Calculated properties

* CaPtGa2O5 [P21/m]: r2SCAN unit cell volume (18 atoms) 204.1 Å³
* yttrium manganese zirconium oxide (Y17MnZr6O36) [P1, No. 1]: r2SCAN cell volume V 859.8 Å³, number of atoms in the cell 60
* chalcopyrite silver aluminium sulfide [I-42d, No. 122]: r2SCAN unit cell volume (Z = 4) 338.6 Å³
* C14H14Cu2I2N4 [C2/c]: r²SCAN+rVV10 volume of the unit cell (144 atoms) 1699 Å³, volume per atom 11.80 Å³
* PbHgS2 [C2/m]: rVV10 cell volume V 196.8 Å³, number of atoms in the cell 8
* Ti7O9N2 [C2/m, No. 12]: r2SCAN unit cell volume 389.9 Å³, number of formula units Z 2
* Sc-Zr-In compound ScZrIn [I4mm, No. 107]: r2SCAN unit cell volume (6 atoms) 137.6 Å³, volume per atom 22.93 Å³
* Mg-In compound MgIn3 [Pm-3m, No. 221]: r2SCAN unit cell volume 96.74 Å³, number of atoms in the cell 4
* Eu2OCl3 [C2/m]: r2SCAN cell volume (24 atoms) 591.1 Å³, volume per atom 24.63 Å³
* Cu2SbBr [R-3m, No. 166]: r2SCAN unit cell volume (hexagonal axes, 12 atoms) 233.7 Å³
* Nb-Ta compound NbTa8 [I4/mmm, No. 139]: OFR2 unit-cell volume 320.2 Å³, number of atoms in the cell 18
* RbNaAl2(CN2)4 [P4122]: r2SCAN conventional cell volume 977.3 Å³, number of atoms in the cell 64
* Ti-Pt-Bi compound Ti4PtBi2 [I4/mcm, No. 140]: r2SCAN volume of the unit cell (Z = 4) 577.9 Å³
* CdRb2GeO4 [I-4, No. 82]: MACE-MPA-0 (machine-learned potential) volume of the unit cell (16 atoms) 302.4 Å³, volume per atom 18.90 Å³
* TlKSeS [Ima2, No. 46]: MS-B86bl unit cell volume (Z = 4) 486.9 Å³, volume per atom 30.43 Å³
* calcium zirconium titanium oxide (Ca2ZrTiO6) [P4/mmm, No. 123]: AM05 (remark: doubtful) cell volume 126.1 Å³, number of atoms in the cell 10, volume per atom 12.61 Å³
* AlGeTe3 [P-31m, No. 162]: r²SCAN+rVV10 cell volume V 298.5 Å³, number of formula units Z 2
* Al8SrNa7O15N [P1, No. 1]: r2SCAN unit cell volume (Z = 1) 404.2 Å³
* Pt-Al compound PtAl3 [P6_3/mmc, No. 194]: MS-B86bl volume of the unit cell (Z = 2) 127.8 Å³
* V-Al compound V3Al [P4/mmm, No. 123]: SOGGA unit cell volume 53.47 Å³, number of atoms in the cell 4, volume per atom 13.37 Å³
* tin dioxide (SnO2) [P6_322, No. 182]: MACE-MPA-0+D3(BJ) (machine-learned potential) conventional cell volume 293.3 Å³, number of atoms in the cell 12
* CdAsS2Br [C2/m, No. 12]: PET-OMat-S+D3(BJ) (machine-learned potential) conventional cell volume (20 atoms) 460.0 Å³
* SrAg2AlSe4 [I222]: PBEsol cell volume (16 atoms) 380.8 Å³
* La5Pb3 [P63/mcm]: PBE unit cell volume 568.2 Å³, number of formula units Z 2, volume per atom 35.51 Å³